CsFeHgAs (space group P4/nmm)
functional: r²SCAN
unit cell volume: 229.9 Å³
number of atoms in the cell: 8

Sb₃Se₄ (space group C2/m, No. 12)
functional: r2SCAN+rVV10
unit cell volume: 405.9 Å³
number of formula units Z: 2